Calculated properties

| compound | space group | functional | result |
|---|---|---|---|
| silver magnesium indium sulfide (AgMg2InS4) | Cm | r2SCAN meta-GGA | C44 16.1 GPa; C55 18.1 GPa; C66 15.4 GPa; C15 4.2 GPa; C25 -1.0 GPa; C35 0.5 GPa |
| manganese iridium silicide (MnIrSi) | Pnma | r2SCAN meta-GGA | C44 102 GPa; C55 87.4 GPa; C66 97.6 GPa |
| La-Ir-Sn compound La5Ir4Sn10 | P4/mbm | r2SCAN meta-GGA | C11 159 GPa; C12 60.0 GPa; C13 62.4 GPa; C33 156 GPa; C44 33.6 GPa; C66 45.7 GPa |
| Cr-Co-Ru-Al compound CrCoRuAl | F-43m | r2SCAN meta-GGA | C11 326 GPa; C12 137 GPa; C44 154 GPa |
| yttrium iridium boride (YIr6B5) | C2/m | r2SCAN meta-GGA | C44 52.1 GPa; C55 99.0 GPa; C66 154 GPa; C15 -3.9 GPa; C25 15.4 GPa; C35 11.6 GPa |
| Ni3Cr10O18 | P-3 | r2SCAN+U | C11 353 GPa; C12 142 GPa; C13 155 GPa; C33 383 GPa; C44 128 GPa; C14 -9.2 GPa |
| Li2PtH2 | Immm | r2SCAN meta-GGA | C44 37.5 GPa; C55 31.5 GPa; C66 39.2 GPa |